{"compound": "CaPb4S5", "space_group": "I4/m", "method": "PET-OMat-S (machine-learned potential)", "volume of the unit cell [Å³]": 528.7, "number of atoms in the cell": 20}
{"compound": "CeIrPt4Si", "space_group": "P4/mmm", "method": "r²SCAN", "unit cell volume [Å³]": 116.2, "number of atoms in the cell": 7}
{"compound": "ceria (CeO2)", "space_group": "Fm-3m", "method": "optB88-vdW+U", "unit cell volume [Å³]": 166.0, "number of atoms in the cell": 12}
{"compound": "BaRhPt2In4", "space_group": "R-3m", "method": "r²SCAN", "unit-cell volume (hexagonal axes, Z = 3) [Å³]": 554.9, "volume per atom [Å³]": 23.12}
{"compound": "KLaHf2O6", "space_group": "P4/mmm", "method": "r²SCAN", "unit cell volume (10 atoms) [Å³]": 137.0, "volume per atom [Å³]": 13.70}
{"compound": "α-quartz silicon dioxide", "method": "PBEsol", "unit cell volume [Å³]": 115.5, "number of formula units Z": 3}
{"compound": "hexagonal zinc(II) sulfide", "method": "LDA", "conventional cell volume [Å³]": 74.02, "number of atoms in the cell": 4}
{"compound": "InAl2", "space_group": "I4/mmm", "method": "PET-OMAD-S (machine-learned potential)", "unit-cell volume (Z = 2) [Å³]": 116.2}